DFT results

According to r2SCAN+rVV10, C54-type TiSi2 (010) with a Zn (0001) overlayer has an ideal work of separation (W_sep) of 2.04 J/m^2, a contact angle θ of 0 deg and an interfacial spacing d of 1.57 Å. At the r2SCAN+rVV10 level, F-43m ZnS(110) on Pnnm OsAs2(010) shows a separation work of 1.30 J/m^2, a shortest film–substrate distance of 2.43 Å and an interfacial dipole shift of 0.123 eV.